DFT results

We ran SevenNet-0 (machine-learned potential) on NaCaScF6 (#143) (remark: without LO-TO splitting) and found that its highest phonon wavenumber at q = 0 (without LO–TO splitting) is 421 cm-1.
We ran vdW-DF-cx on MgAu2Sn (Fm-3m) (remark: without LO-TO splitting) and found that its highest phonon wavenumber at q = 0 (without LO–TO splitting) is 219 cm-1.
We ran SOGGA on NiCu3Al4 (#123) (remark: without LO-TO splitting) and found that its highest phonon wavenumber at q = 0 (without LO–TO splitting) is 364 cm-1.
We ran PBEsol on Cd2ZnSe3 (#119) (at p = 1.5 GPa) (remark: without LO-TO splitting) and found that its highest phonon wavenumber at q = 0 (without LO–TO splitting) is 211 cm-1.